Compound; Symmetry; System; Functional; Result
Sc-Zr-Au-Zn compound ScZrAu2Zn2; P-3m1; -; r2SCAN; formation energy from the elements -0.59 eV atom⁻¹
Fe3Rh2; P4/mmm; -; r2SCAN; "ωp 4.89 eV; rms electron group velocity at EF 4.72 ×10⁵ m/s; λ × ρ0 15.4 ×10⁻¹⁶ Ω m²; lowest Drude plasma frequency 4.68 eV; maximum plasma energy ħω_p 5.00 eV; ρ × λ (best axis) 13.6 ×10⁻¹⁶ Ω m²"
YRh4B4; P42/nmc; (101) surface, ending in B over half a plane of Y and Rh; r2SCAN; γ_surf 2.14 J m-2
Ce2UAs2N2; C2/m; -; HSE06; theoretical minimum direct band gap 1.15 eV